First-principles data

NiCs$_2$P$_2$S$_6$ [#14] by DFT-HSE06 => electronic part of the relative permittivity (ε$_{el}$) 4.12, refractive index (RI) 2.03, birefringence δ 0.310, normal-incidence reflectance below the band gap 0.115, electronic polarizability α$_e$ 34.6 Å³ per formula unit
SrZrO$_3$ (strontium zirconate) [#127] by DFT-HSE06 => electronic part of the relative permittivity (ε$_{el}$) 4.02, refractive index (RI) 2.00, birefringence δ 0.015, normal-incidence reflectance below the band gap 0.112, electronic polarizability α$_e$ 8.36 Å³ per formula unit
β-La2WO6 [P212121] by DFT-HSE06 => electronic part of the relative permittivity (ε$_{el}$) 4.40, refractive index (RI) 2.10, birefringence δ 0.010, normal-incidence reflectance below the band gap 0.126, electronic polarizability α$_e$ 15.9 Å³ per formula unit
CaZnTi2O6 [C2/c] by DFT-HSE06 => electronic part of the relative permittivity (ε$_{el}$) 3.57, refractive index (RI) 1.89, birefringence δ 0.050, normal-incidence reflectance below the band gap 0.095, electronic polarizability α$_e$ 15.1 Å³ per formula unit